Computed values

Calculations on monoclinic NiP2 with r²SCAN with spin–orbit coupling (remark: The undoped crystal's own electrons and holes change the coefficient by 10 μV/K or more up to 10¹⁹ per cm³ at 600 K and up to 10²⁰ at 900 K, and the second set's often at heavier doping and lower temperature too. Those values, of which some even have their sign reversed, hang on the gap, and on giving electrons and holes the same relaxation time. r2SCAN usually makes a gap too narrow) yield an undoped electrical conductivity over relaxation time along the third principal axis at 300 K of 0.00017 ×10¹⁸ per Ω m s, an undoped electrical conductivity over relaxation time along the third principal axis at 600 K of 0.055 ×10¹⁸ per Ω m s and an undoped electrical conductivity over relaxation time along the third principal axis at 900 K of 0.49 ×10¹⁸ per Ω m s. Calculations on Mg2HgTe3 (space group Cc, no. 9) with HSE06 with spin–orbit coupling yield a σ/τ at zero doping and T = 900 K of 6.1e-05 ×10¹⁸ per Ω m s. With HSE06 with spin–orbit coupling, we obtain for orthorhombic Ca3AsN a σ/τ at zero doping and T = 900 K of 0.00017 ×10¹⁸ per Ω m s. With HSE06 with spin–orbit coupling, we obtain for YInSeS (space group P-6m2, no. 187) a conductivity-to-relaxation-time ratio (undoped, a direction, 600 K) of 3.6e-05 ×10¹⁸ per Ω m s, a conductivity-to-relaxation-time ratio (undoped, a direction, 900 K) of 0.0033 ×10¹⁸ per Ω m s, an intrinsic c-axis conductivity normalised by the relaxation time τ at 600 K of 7.3e-05 ×10¹⁸ per Ω m s and an intrinsic c-axis conductivity normalised by the relaxation time τ at 900 K of 0.0064 ×10¹⁸ per Ω m s. With r²SCAN with spin–orbit coupling, we obtain for naldrettite (Pd2Sb) (remark: The undoped crystal's own electrons and holes change the coefficient by 10 μV/K or more up to 10²¹ per cm³ at 300 K, up to 10²¹ at 600 K and up to 10²¹ at 900 K, and the second set's often at heavier doping and lower temperature too. Those values, of which some even have their sign reversed, hang on the overlap, and on giving electrons and holes the same relaxation time. HSE06 gives these bands no gap) an intrinsic c-axis conductivity normalised by the relaxation time τ at 300 K of 160 ×10¹⁸ per Ω m s, an intrinsic c-axis conductivity normalised by the relaxation time τ at 600 K of 170 ×10¹⁸ per Ω m s and an intrinsic c-axis conductivity normalised by the relaxation time τ at 900 K of 170 ×10¹⁸ per Ω m s. With r²SCAN with spin–orbit coupling, we obtain for BaSn (space group Cmcm, no. 63) (remark: The undoped crystal's own electrons and holes change the coefficient by 10 μV/K or more up to 10²⁰ per cm³ at 300 K, up to 10²⁰ at 600 K and up to 10²¹ at 900 K, and the second set's often at heavier doping and lower temperature too. Those values, of which some even have their sign reversed, hang on the overlap, and on giving electrons and holes the same relaxation time. r2SCAN can close a real gap. HSE06 gives these bands no gap) a conductivity-to-relaxation-time ratio (undoped, a direction, 300 K) of 53 ×10¹⁸ per Ω m s, a conductivity-to-relaxation-time ratio (undoped, a direction, 600 K) of 55 ×10¹⁸ per Ω m s, a conductivity-to-relaxation-time ratio (undoped, a direction, 900 K) of 58 ×10¹⁸ per Ω m s, an intrinsic electrical conductivity in the b direction divided by the relaxation time at 300 K of 12 ×10¹⁸ per Ω m s, an intrinsic electrical conductivity in the b direction divided by the relaxation time at 600 K of 14 ×10¹⁸ per Ω m s and an intrinsic electrical conductivity in the b direction divided by the relaxation time at 900 K of 16 ×10¹⁸ per Ω m s. Calculations on half-Heusler TaRuSb with HSE06 with spin–orbit coupling yield a σ/τ at zero doping and T = 600 K of 4.9e-05 ×10¹⁸ per Ω m s and a σ/τ at zero doping and T = 900 K of 0.0059 ×10¹⁸ per Ω m s. Calculations on PbS (space group Cmcm, no. 63) with r²SCAN with spin–orbit coupling (remark: The undoped crystal's own electrons and holes change the coefficient by 10 μV/K or more up to 10¹⁸ per cm³ at 900 K, and the second set's often at heavier doping and lower temperature too. Those values hang on the gap, and on giving electrons and holes the same relaxation time. r2SCAN usually makes a gap too narrow. HSE06 gives these bands a gap of 1.29 eV) yield a σ/τ at zero doping and T = 600 K of 0.00033 ×10¹⁸ per Ω m s and a σ/τ at zero doping and T = 900 K of 0.023 ×10¹⁸ per Ω m s. Calculations on LaInSe2 (space group Amm2, no. 38) with r²SCAN with spin–orbit coupling (remark: The undoped crystal's own electrons and holes change the coefficient by 10 μV/K or more up to 10¹⁸ per cm³ at 300 K, up to 10¹⁹ at 600 K and up to 10²⁰ at 900 K, and the second set's often at heavier doping and lower temperature too. Those values hang on the gap, and on giving electrons and holes the same relaxation time. r2SCAN usually makes a gap too narrow. HSE06 gives these bands a gap of 0.32 eV) yield an intrinsic c-axis conductivity normalised by the relaxation time τ at 300 K of 0.015 ×10¹⁸ per Ω m s, an intrinsic c-axis conductivity normalised by the relaxation time τ at 600 K of 0.21 ×10¹⁸ per Ω m s and an intrinsic c-axis conductivity normalised by the relaxation time τ at 900 K of 0.58 ×10¹⁸ per Ω m s. With r²SCAN with spin–orbit coupling, we obtain for CaNb2O4 (space group Pbcm) a σ/τ at zero doping and T = 900 K of 0.00066 ×10¹⁸ per Ω m s. Calculations on Ca6GaN5 (space group P6_3/mcm, no. 193) with r²SCAN with spin–orbit coupling (remark: The undoped crystal's own electrons and holes change the coefficient by 10 μV/K or more up to 10¹⁹ per cm³ at 900 K, and the second set's often at heavier doping and lower temperature too. Those values, of which some even have their sign reversed, hang on the gap, and on giving electrons and holes the same relaxation time. r2SCAN usually makes a gap too narrow) yield a σ/τ at zero doping and T = 600 K of 0.00035 ×10¹⁸ per Ω m s and a σ/τ at zero doping and T = 900 K of 0.021 ×10¹⁸ per Ω m s. Calculations on SbAs3Se6 (space group P2_1/m, no. 11) with r²SCAN with spin–orbit coupling (remark: The undoped crystal's own electrons and holes change the coefficient by 10 μV/K or more up to 10¹⁸ per cm³ at 600 K and up to 10¹⁹ at 900 K, and the second set's often at heavier doping and lower temperature too. Those values, of which some even have their sign reversed, hang on the gap, and on giving electrons and holes the same relaxation time. r2SCAN usually makes a gap too narrow. HSE06 gives these bands a gap of 0.91 eV) yield an undoped electrical conductivity over relaxation time along the best-conducting direction at 300 K of 3.9e-05 ×10¹⁸ per Ω m s, an undoped electrical conductivity over relaxation time along the best-conducting direction at 600 K of 0.044 ×10¹⁸ per Ω m s, an undoped electrical conductivity over relaxation time along the best-conducting direction at 900 K of 0.54 ×10¹⁸ per Ω m s, an electrical conductivity divided by relaxation time (undoped, second-best conducting axis, 300 K) of 1.5e-05 ×10¹⁸ per Ω m s, an electrical conductivity divided by relaxation time (undoped, second-best conducting axis, 600 K) of 0.014 ×10¹⁸ per Ω m s and an electrical conductivity divided by relaxation time (undoped, second-best conducting axis, 900 K) of 0.15 ×10¹⁸ per Ω m s. With r²SCAN with spin–orbit coupling, we obtain for Cu2MgSiSe3S (space group Cm) a σ/τ at zero doping and T = 900 K of 0.00096 ×10¹⁸ per Ω m s. Calculations on Sc3OsC4 (space group C2/m, no. 12) with r²SCAN with spin–orbit coupling (remark: The undoped crystal's own electrons and holes change the coefficient by 10 μV/K or more up to 10²¹ per cm³ at 300 K, up to 10²¹ at 600 K and up to 10²¹ at 900 K, and the second set's often at heavier doping and lower temperature too. Those values hang on the overlap, and on giving electrons and holes the same relaxation time. r2SCAN can close a real gap. HSE06 gives these bands no gap) yield an undoped electrical conductivity over relaxation time along the third principal axis at 300 K of 59 ×10¹⁸ per Ω m s, an undoped electrical conductivity over relaxation time along the third principal axis at 600 K of 61 ×10¹⁸ per Ω m s and an undoped electrical conductivity over relaxation time along the third principal axis at 900 K of 64 ×10¹⁸ per Ω m s. With r²SCAN with spin–orbit coupling, we obtain for BiGaSe3 (space group Ama2, no. 40) (remark: The undoped crystal's own electrons and holes change the coefficient by 10 μV/K or more up to 10¹⁸ per cm³ at 900 K, and the second set's often at heavier doping and lower temperature too. Those values hang on the gap, and on giving electrons and holes the same relaxation time. r2SCAN usually makes a gap too narrow. HSE06 gives these bands a gap of 1.48 eV) a conductivity-to-relaxation-time ratio (undoped, a direction, 600 K) of 5.3e-05 ×10¹⁸ per Ω m s, a conductivity-to-relaxation-time ratio (undoped, a direction, 900 K) of 0.0058 ×10¹⁸ per Ω m s, an intrinsic electrical conductivity in the b direction divided by the relaxation time at 600 K of 4.8e-05 ×10¹⁸ per Ω m s, an intrinsic electrical conductivity in the b direction divided by the relaxation time at 900 K of 0.0041 ×10¹⁸ per Ω m s, an intrinsic c-axis conductivity normalised by the relaxation time τ at 600 K of 1.4e-05 ×10¹⁸ per Ω m s and an intrinsic c-axis conductivity normalised by the relaxation time τ at 900 K of 0.0015 ×10¹⁸ per Ω m s. Calculations on Bi2SeS2 (space group R-3m, no. 166) with r²SCAN with spin–orbit coupling (remark: The undoped crystal's own electrons and holes change the coefficient by 10 μV/K or more up to 10¹⁹ per cm³ at 600 K and up to 10²⁰ at 900 K, and the second set's often at heavier doping and lower temperature too. Those values, of which some even have their sign reversed, hang on the gap, and on giving electrons and holes the same relaxation time. r2SCAN usually makes a gap too narrow. HSE06 gives these bands a gap of 0.62 eV) yield a σ/τ at zero doping and T = 300 K of 0.00069 ×10¹⁸ per Ω m s, a σ/τ at zero doping and T = 600 K of 0.13 ×10¹⁸ per Ω m s and a σ/τ at zero doping and T = 900 K of 0.90 ×10¹⁸ per Ω m s. Calculations on CuC2NH2Br (space group P-1, no. 2) with r²SCAN with spin–orbit coupling (remark: The undoped crystal's own electrons and holes change the coefficient by 10 μV/K or more up to 10¹⁹ per cm³ at 900 K, and the second set's often at heavier doping and lower temperature too. Those values hang on the gap, and on giving electrons and holes the same relaxation time. r2SCAN usually makes a gap too narrow. HSE06 gives these bands a gap of 2.04 eV) yield a σ/τ at zero doping and T = 600 K of 0.00071 ×10¹⁸ per Ω m s and a σ/τ at zero doping and T = 900 K of 0.026 ×10¹⁸ per Ω m s. Calculations on HgCd2Te2Se (space group Cmc2_1, no. 36) with r²SCAN with spin–orbit coupling (remark: The undoped crystal's own electrons and holes change the coefficient by 10 μV/K or more up to 10¹⁸ per cm³ at 600 K and up to 10¹⁹ at 900 K, and the second set's often at heavier doping and lower temperature too. Those values, of which some even have their sign reversed, hang on the gap, and on giving electrons and holes the same relaxation time. r2SCAN usually makes a gap too narrow. HSE06 gives these bands a gap of 0.78 eV) yield a conductivity-to-relaxation-time ratio (undoped, a direction, 300 K) of 0.00021 ×10¹⁸ per Ω m s, a conductivity-to-relaxation-time ratio (undoped, a direction, 600 K) of 0.042 ×10¹⁸ per Ω m s, a conductivity-to-relaxation-time ratio (undoped, a direction, 900 K) of 0.29 ×10¹⁸ per Ω m s, an intrinsic electrical conductivity in the b direction divided by the relaxation time at 300 K of 0.00025 ×10¹⁸ per Ω m s, an intrinsic electrical conductivity in the b direction divided by the relaxation time at 600 K of 0.046 ×10¹⁸ per Ω m s and an intrinsic electrical conductivity in the b direction divided by the relaxation time at 900 K of 0.32 ×10¹⁸ per Ω m s. With r²SCAN with spin–orbit coupling, we obtain for Sr2PdO3 (space group Immm, no. 71) (remark: The undoped crystal's own electrons and holes change the coefficient by 10 μV/K or more up to 10¹⁹ per cm³ at 600 K and up to 10²⁰ at 900 K, and the second set's often at heavier doping and lower temperature too. Those values, of which some even have their sign reversed, hang on the gap, and on giving electrons and holes the same relaxation time. r2SCAN usually makes a gap too narrow. HSE06 gives these bands a gap of 2.03 eV) a conductivity-to-relaxation-time ratio (undoped, a direction, 300 K) of 2.3e-05 ×10¹⁸ per Ω m s, a conductivity-to-relaxation-time ratio (undoped, a direction, 600 K) of 0.013 ×10¹⁸ per Ω m s, a conductivity-to-relaxation-time ratio (undoped, a direction, 900 K) of 0.13 ×10¹⁸ per Ω m s, an intrinsic electrical conductivity in the b direction divided by the relaxation time at 300 K of 0.00061 ×10¹⁸ per Ω m s, an intrinsic electrical conductivity in the b direction divided by the relaxation time at 600 K of 0.40 ×10¹⁸ per Ω m s and an intrinsic electrical conductivity in the b direction divided by the relaxation time at 900 K of 4.0 ×10¹⁸ per Ω m s. Calculations on DyAsS (space group Pnma) with r²SCAN with spin–orbit coupling (remark: The undoped crystal's own electrons and holes change the coefficient by 10 μV/K or more up to 10¹⁹ per cm³ at 300 K, up to 10¹⁹ at 600 K and up to 10²⁰ at 900 K, and the second set's often at heavier doping and lower temperature too. Those values, of which some even have their sign reversed, hang on the gap, and on giving electrons and holes the same relaxation time. r2SCAN usually makes a gap too narrow. In the DFT code and without spin-orbit coupling, HSE06 gives these bands a gap of 0.03 eV) yield an intrinsic c-axis conductivity normalised by the relaxation time τ at 300 K of 1.7 ×10¹⁸ per Ω m s, an intrinsic c-axis conductivity normalised by the relaxation time τ at 600 K of 6.5 ×10¹⁸ per Ω m s and an intrinsic c-axis conductivity normalised by the relaxation time τ at 900 K of 12 ×10¹⁸ per Ω m s. Calculations on AgAl5Se8 (space group P-42m) with r²SCAN with spin–orbit coupling yield a σ/τ at zero doping and T = 900 K of 0.00012 ×10¹⁸ per Ω m s. Calculations on Y3CuGeSe7 (space group P63) with r²SCAN with spin–orbit coupling yield a σ/τ at zero doping and T = 900 K of 0.0011 ×10¹⁸ per Ω m s. Calculations on Zn2GeSiP4 (space group I-4) with r²SCAN with spin–orbit coupling yield a σ/τ at zero doping and T = 900 K of 0.0015 ×10¹⁸ per Ω m s. With r²SCAN with spin–orbit coupling, we obtain for TlTbS2 (space group R-3m, no. 166) a σ/τ at zero doping and T = 900 K of 0.00022 ×10¹⁸ per Ω m s. Calculations on ScSnSe3 (space group Cmc2_1, no. 36) with HSE06 with spin–orbit coupling yield an intrinsic c-axis conductivity normalised by the relaxation time τ at 300 K of 280 ×10¹⁸ per Ω m s, an intrinsic c-axis conductivity normalised by the relaxation time τ at 600 K of 280 ×10¹⁸ per Ω m s and an intrinsic c-axis conductivity normalised by the relaxation time τ at 900 K of 280 ×10¹⁸ per Ω m s. Calculations on Sr2SnBiP (space group P21/m) with r²SCAN with spin–orbit coupling (remark: The undoped crystal's own electrons and holes change the coefficient by 10 μV/K or more up to 10¹⁹ per cm³ at 600 K and up to 10²⁰ at 900 K, and the second set's often at heavier doping and lower temperature too. Those values, of which some even have their sign reversed, hang on the gap, and on giving electrons and holes the same relaxation time. r2SCAN usually makes a gap too narrow. HSE06 gives these bands a gap of 0.40 eV) yield an undoped electrical conductivity over relaxation time along the third principal axis at 300 K of 0.0011 ×10¹⁸ per Ω m s, an undoped electrical conductivity over relaxation time along the third principal axis at 600 K of 0.063 ×10¹⁸ per Ω m s and an undoped electrical conductivity over relaxation time along the third principal axis at 900 K of 0.30 ×10¹⁸ per Ω m s. Calculations on YbCuBi (space group P63mc) with r²SCAN with spin–orbit coupling (remark: The undoped crystal's own electrons and holes change the coefficient by 10 μV/K or more up to 10²¹ per cm³ at 300 K, up to 10²¹ at 600 K and up to 10²¹ at 900 K, and the second set's often at heavier doping and lower temperature too. Those values, of which some even have their sign reversed, hang on the overlap, and on giving electrons and holes the same relaxation time. r2SCAN can close a real gap. HSE06 gives these bands no gap) yield a conductivity-to-relaxation-time ratio (undoped, a direction, 300 K) of 69 ×10¹⁸ per Ω m s, a conductivity-to-relaxation-time ratio (undoped, a direction, 600 K) of 110 ×10¹⁸ per Ω m s, a conductivity-to-relaxation-time ratio (undoped, a direction, 900 K) of 150 ×10¹⁸ per Ω m s, an intrinsic c-axis conductivity normalised by the relaxation time τ at 300 K of 25 ×10¹⁸ per Ω m s, an intrinsic c-axis conductivity normalised by the relaxation time τ at 600 K of 37 ×10¹⁸ per Ω m s and an intrinsic c-axis conductivity normalised by the relaxation time τ at 900 K of 52 ×10¹⁸ per Ω m s. Calculations on Ru4Al3B2 (space group P4/mmm) with r²SCAN with spin–orbit coupling (remark: The undoped crystal's own electrons and holes change the coefficient by 10 μV/K or more up to 10²¹ per cm³ at 300 K, up to 10²¹ at 600 K and up to 10²¹ at 900 K, and the second set's often at heavier doping and lower temperature too. Those values hang on the overlap, and on giving electrons and holes the same relaxation time. r2SCAN can close a real gap. HSE06 gives these bands no gap) yield a σ/τ at zero doping and T = 300 K of 210 ×10¹⁸ per Ω m s, a σ/τ at zero doping and T = 600 K of 210 ×10¹⁸ per Ω m s and a σ/τ at zero doping and T = 900 K of 210 ×10¹⁸ per Ω m s. Calculations on TlScS2 (space group P6_3/mmc, no. 194) with r²SCAN with spin–orbit coupling (remark: The undoped crystal's own electrons and holes change the coefficient by 10 μV/K or more up to 10¹⁸ per cm³ at 900 K, and the second set's often at heavier doping and lower temperature too. Those values hang on the gap, and on giving electrons and holes the same relaxation time. r2SCAN usually makes a gap too narrow. HSE06 gives these bands a gap of 1.27 eV) yield a conductivity-to-relaxation-time ratio (undoped, a direction, 600 K) of 0.00039 ×10¹⁸ per Ω m s, a conductivity-to-relaxation-time ratio (undoped, a direction, 900 K) of 0.018 ×10¹⁸ per Ω m s, an intrinsic c-axis conductivity normalised by the relaxation time τ at 600 K of 0.0010 ×10¹⁸ per Ω m s and an intrinsic c-axis conductivity normalised by the relaxation time τ at 900 K of 0.042 ×10¹⁸ per Ω m s. Calculations on AgIn3As2S2 (space group P-4m2, no. 115) with r²SCAN with spin–orbit coupling (remark: The undoped crystal's own electrons and holes change the coefficient by 10 μV/K or more up to 10¹⁸ per cm³ at 300 K, up to 10¹⁹ at 600 K and up to 10²⁰ at 900 K, and the second set's often at heavier doping and lower temperature too. Those values, of which some even have their sign reversed, hang on the gap, and on giving electrons and holes the same relaxation time. r2SCAN usually makes a gap too narrow) yield a σ/τ at zero doping and T = 300 K of 0.028 ×10¹⁸ per Ω m s, a σ/τ at zero doping and T = 600 K of 0.47 ×10¹⁸ per Ω m s and a σ/τ at zero doping and T = 900 K of 1.4 ×10¹⁸ per Ω m s. Calculations on Ca5Ge3 (space group I4/mcm, no. 140) with r²SCAN with spin–orbit coupling (remark: The undoped crystal's own electrons and holes change the coefficient by 10 μV/K or more up to 10²¹ per cm³ at 300 K, up to 10²¹ at 600 K and up to 10²¹ at 900 K, and the second set's often at heavier doping and lower temperature too. Those values, of which some even have their sign reversed, hang on the overlap, and on giving electrons and holes the same relaxation time. r2SCAN can close a real gap. HSE06 gives these bands no gap) yield a σ/τ at zero doping and T = 300 K of 12 ×10¹⁸ per Ω m s, a σ/τ at zero doping and T = 600 K of 17 ×10¹⁸ per Ω m s and a σ/τ at zero doping and T = 900 K of 23 ×10¹⁸ per Ω m s. Calculations on BaCu2GeSeS3 (space group P1, no. 1) with r²SCAN with spin–orbit coupling (remark: The undoped crystal's own electrons and holes change the coefficient by 10 μV/K or more up to 10¹⁸ per cm³ at 900 K, and the second set's often at heavier doping and lower temperature too. Those values hang on the gap, and on giving electrons and holes the same relaxation time. r2SCAN usually makes a gap too narrow. HSE06 gives these bands a gap of 1.60 eV) yield a σ/τ at zero doping and T = 600 K of 0.0014 ×10¹⁸ per Ω m s and a σ/τ at zero doping and T = 900 K of 0.033 ×10¹⁸ per Ω m s.